Calculated properties

crystal; symmetry; functional; remark; formation enthalpy [eV atom⁻¹]
rhombohedral As1 Ga5 Sb4; R3m, rhombohedral; SG4; -; -0.10
monoclinic C7H6N2O3S2; C2/c, monoclinic; r²SCAN+rVV10; -; -0.34
orthorhombic B1 Cl1 H5 N1; Cmc21, orthorhombic; r²SCAN+rVV10; -; -0.55
monoclinic As1 Hg3 I3; Pm, monoclinic; HSE06; doubtful: it includes the strain energy of another functional's geometry; -0.35
tetragonal Ba1 F1 Ga1 Sb1; P4/nmm, tetragonal; r²SCAN+rVV10; -; -1.94
Co2AgCu2; I4mm; PBEsol; -; 0.16
monoclinic Ca1 Ge2 O6 Zn1; C2/c, monoclinic; r2SCAN; -; -2.13
tetragonal Co1 Ni6 Si7; P4/mmm, tetragonal; r2SCAN; -; -0.25
tetragonal Ag1 Au2 Sr1 Zn1; I-4m2, tetragonal; r2SCAN; -; -0.46
rhombohedral Cs1 O8 Te3 Y1; R-3, rhombohedral; HSE06; -; -1.68
hexagonal Ge2 Mn6 Sc1 Sn4; P6/mmm, hexagonal; PBE; -; -0.20
Y2PtSi3; P6/mmm; r2SCAN; -; -1.09
orthorhombic Al7 As8 Sb1; Pmm2, orthorhombic; PET-OMAD-S (machine-learned potential); -; -0.29
hexagonal Be2 Hf1; P6/mmm, hexagonal; TM; -; -0.19
anti-CdI2-type Ti2O; -; WC; -; -1.90
hexagonal Ir3 Rh3 V2; P-6m2, hexagonal; r²SCAN+SOC; -; -0.49
monoclinic Pt1 Sn1 Te4; C2/m, monoclinic; r²SCAN+rVV10; -; -0.30
Cs2PbO3; Cmcm; HSE06; -; -1.14
monoclinic Al2 Ga1 P3; Cc, monoclinic; r²SCAN+rVV10; -; -0.65
Ba3PtIn; C2/m; r2SCAN; -; -0.59
HfCoAs; Pnma; r2SCAN; -; -0.77
tetragonal Pb1 S4 Sr1; P4/nbm, tetragonal; rev-vdW-DF2; -; -0.95
rhombohedral Cu1 Pt1 Sr1 Zn1; R3m, rhombohedral; PET-OMat-S (machine-learned potential); -; -0.50
CaMg2Sn2; P-3m1; r²SCAN+rVV10; -; -0.32